Calculated properties

* Ga3Ba2Ge (space group Fmmm, No. 69): r²SCAN W_adh with Mg(0001) (DFT, r²SCAN) 0.78 J m-2